Computed values

When W<sub>2</sub>Rh<sub>3</sub>Zn (P4/mmm) is calculated with DFT (PBEsol), the conventional cell volume (6 atoms) is 84.23 Å³.

We ran DFT (PBEsol) on Ta<sub>2</sub>W<sub>3</sub>Nb (Cmm2) and found that its conventional cell volume is 198.6 Å³, its number of formula units Z is 2 and its volume per atom is 16.55 Å³.

When LaPd<sub>7</sub>B<sub>2</sub> (P-6m2) is calculated with DFT (r2SCAN), the conventional cell volume is 182.9 Å³, the number of atoms in the cell is 10 and the volume per atom is 18.29 Å³.

When Co<sub>3</sub>Ge<sub>2</sub>Sb (P6/mmm) is calculated with DFT (r2SCAN), the conventional cell volume (36 atoms) is 512.6 Å³ and the volume per atom is 14.24 Å³.

We ran r2SCAN+U on Cu<sub>2</sub>CrO<sub>4</sub> (I4<sub>1</sub>/amd) and found that its conventional cell volume is 296.5 Å³ and its number of formula units Z is 4.

We ran DFT (PBEsol) on Ni<sub>3</sub>Ag<sub>3</sub>Sn<sub>2</sub> (Pm) and found that its conventional cell volume (Z = 1) is 122.3 Å³ and its volume per atom is 15.29 Å³.

When Tm3Pt (Pnma) is calculated with DFT (r2SCAN), the conventional cell volume is 416.0 Å³, the number of atoms in the cell is 16 and the volume per atom is 26.00 Å³.

We ran DFT (r2SCAN) on Cu<sub>2</sub>ZnI<sub>2</sub>Cl<sub>2</sub> (Cmm2) and found that its conventional cell volume (Z = 2) is 369.8 Å³.

When NaMgAs (P4/nmm) is calculated with DFT (r2SCAN), the conventional cell volume is 137.3 Å³ and the number of formula units Z is 2.

When PSN (Amm2) is calculated with MACE-MPA-0 (machine-learned potential), the conventional cell volume (20 atoms) is 290.8 Å³.

When Th<sub>4</sub>SiAs<sub>3</sub> (P2/c) is calculated with r2SCAN+rVV10, the conventional cell volume is 434.1 Å³ and the number of atoms in the cell is 16.

When Ga2AlP3 (I-4m2) is calculated with TM, the conventional cell volume is 241.4 Å³, the number of formula units Z is 2 and the volume per atom is 20.12 Å³.

We ran MACE-MPA-0 (machine-learned potential) on LuScTa<sub>2</sub>O<sub>8</sub> (I-4) and found that its conventional cell volume (24 atoms) is 279.7 Å³.

We ran DFT (r2SCAN) on HfMo2Mn (P1) and found that its conventional cell volume is 1093 Å³ and its number of atoms in the cell is 64.

When BaLi<sub>4</sub>Se<sub>3</sub> (Cmcm) is calculated with MACE-MPA-0 (machine-learned potential), the conventional cell volume is 707.4 Å³, the number of atoms in the cell is 32 and the volume per atom is 22.11 Å³.

We ran SevenNet-0 (machine-learned potential) on NKN (Pm) (remark: doubtful) and found that its conventional cell volume is 134.4 Å³ and its number of atoms in the cell is 10.

When CoIn<sub>2</sub> (Fddd) is calculated with PET-OMat-S (machine-learned potential), the conventional cell volume (48 atoms) is 895.7 Å³.

We ran LDA+U on HT-lithium cobalt dioxide and found that its conventional cell volume (hexagonal axes) is 92.90 Å³, its number of atoms in the cell is 12 and its volume per atom is 7.742 Å³.

We ran DFT (r2SCAN) on WP2 (C2/m) and found that its conventional cell volume is 176.3 Å³ and its number of atoms in the cell is 12.

When Sc<sub>5</sub>O<sub>2</sub> (C2/c) is calculated with DFT (r2SCAN), the conventional cell volume (28 atoms) is 467.9 Å³ and the volume per atom is 16.71 Å³.

We ran r2SCAN+U on Cd<sub>2</sub>CoFeO<sub>6</sub> (R-3) and found that its conventional cell volume (hexagonal axes, Z = 3) is 312.6 Å³.

When Li2PdAl (F-43m) is calculated with PET-OMat-S (machine-learned potential), the conventional cell volume (16 atoms) is 226.7 Å³.

We ran LAK on TaNiSi (F-43m) and found that its conventional cell volume (Z = 4) is 183.8 Å³ and its volume per atom is 15.32 Å³.

When NaSrGeNbO<sub>6</sub> (F-43m) is calculated with MACE-MPA-0 (machine-learned potential), the conventional cell volume is 479.6 Å³ and the number of atoms in the cell is 40.

When MgSc<sub>3</sub>In<sub>2</sub> (P-3m1) is calculated with DFT (PBEsol), the conventional cell volume is 260.0 Å³, the number of formula units Z is 2 and the volume per atom is 21.66 Å³.

We ran DFT (PBE) on Ru<sub>2</sub>ZrN<sub>3</sub> (P-3m1) and found that its conventional cell volume is 133.5 Å³, its number of atoms in the cell is 12 and its volume per atom is 11.12 Å³.

We ran r2SCAN+rVV10 on Al<sub>3</sub>BC<sub>3</sub> (P6<sub>3</sub>/mmc) and found that its conventional cell volume (Z = 2) is 158.5 Å³.

When Rh<sub>2</sub>Ga<sub>2</sub>Sn (P-3m1) is calculated with DFT (LDA), the conventional cell volume (5 atoms) is 82.21 Å³.

When Ag<sub>4</sub>Au<sub>5</sub>Cu<sub>6</sub> (R3) is calculated with PET-MAD-S 1.6 (machine-learned potential), the conventional cell volume (hexagonal axes, 45 atoms) is 736.4 Å³ and the volume per atom is 16.36 Å³.

We ran DFT (r2SCAN) on BaP<sub>8</sub> (P-1) and found that its conventional cell volume (18 atoms) is 405.5 Å³.

When TiNbMo<sub>6</sub> (Amm2) is calculated with SOGGA, the conventional cell volume (16 atoms) is 247.1 Å³ and the volume per atom is 15.44 Å³.

When CrWB<sub>4</sub> (P6/mmm) is calculated with PET-OMat-S (machine-learned potential), the conventional cell volume (12 atoms) is 98.85 Å³.